{"formula": "Mg4Bi", "sg": "I4/m", "xc": "r2SCAN", "states at Fermi level with spin-orbit coupling [per eV per atom]": 0.32}